formula & space group & case & functional & remark & result & measured \\
\hline
TaSe$_{2}$S & Cmcm & - & r²SCAN+rVV10 & - & compression modulus 46 GPa & - \\
Ba3Mg2In7 & C2/m & neutral In vacancy (6-fold site), 36-atom cell & r²SCAN+SOC & - & near-Fermi-level density of states (DOS, window half-width ≈ 0.4 eV) 0.445 states/eV per atom & - \\
Nb2CuGa3 & P63/mmc & - & r2SCAN & - & compression modulus 170 GPa & - \\
GaTi$_{6}$Si & Pm-3 & - & r2SCAN & - & mean atomic volume 16 Å³/atom & - \\
bromargyrite (AgBr) & - & - & HSE06 & of the electrons alone, at long wavelengths & optical refractive index 2.19; double refraction 0.000 & refractive index = 2.253 (bromargyrite (halite type), at 589 nm) \\
SrGa2Si2O8 & C2/c & Al on Si's site, site 8f at 0.14 0.42 0.9 & HSE06 & - & (+/0) level relative to the valence band maximum 0.54 eV; donor ionization energy (+/0) 5.32 eV; acceptor ionization energy (0/-) 0.96 eV; (0/-) level's depth below the conduction band minimum 4.90 eV & - \\
TiIr$_{2}$Si & Cmcm & - & r2SCAN & - & N(E$_{F}$) 0.33 per eV per atom & - \\
LuMn$_{2}$Sb$_{2}$ & P-3m1, #164 & - & MACE-MPA-0 (machine-learned potential) & - & mean atomic volume 23 Å³/atom & - \\
RhAuSe$_{4}$ & C2/m & - & r2SCAN & - & N(E$_{F}$) 0.10 per eV per atom & - \\
Al$_{2}$Co$_{3}$ & R-3m & -0.8% uniaxial strain along [0001] & r2SCAN & - & mean atomic volume 13 Å³/atom & - \\
AlKH$_{4}$P$_{4}$O$_{14}$ & P-1 & (-122) slab, terminated by H (out of HPO), with HO$_{2}$ (out of HPO$_{6}$), HPO, PO$_{4}$ (out of HPO$_{6}$), KAl, HPO$_{6}$, PO (out of HPO) and HPO beneath, from the bulk band edges & HSE06 & - & surface electron affinity χ 0.2 eV & - \\
Sn$_{4}$TiO$_{10}$ & P-1 & - & r2SCAN & - & titanium 3d occupation number per atom 1.9; Ti 3d-band center vs. VBM (occupied states) -3.29 eV; tin 5s occupation number per atom 0.6; Sn 5s-band center vs. VBM (occupied states) -6.74 eV; tin 5p occupation number per atom 0.9; Sn 5p-band center vs. VBM (occupied states) -4.06 eV & - \\